First-principles data

We ran r2SCAN+U on Li2InVF6 in P1 and found that its magnetisation μ_0M is 0.17 T. We ran r2SCAN+U on KNaMoF6 in P-31c and found that its magnetisation μ_0M is 0.15 T.